DFT (PBE) predicts that Na2PbPBr (Cmmm, orthorhombic) has a cell volume (10 atoms) of 296.2 Å³ and a volume per atom of 29.62 Å³. WC predicts that KBaSb (F-43m, cubic) has a unit cell volume of 539.5 Å³, a number of formula units Z of 4 and a volume per atom of 44.96 Å³. HSEsol predicts that InGaB2As3Sb (Cm, monoclinic) has a unit cell volume (Z = 2) of 314.7 Å³. r2SCAN meta-GGA predicts that NiPdGe2 (Pmn21, orthorhombic) has a volume of the unit cell of 118.4 Å³ and a number of atoms in the cell of 8.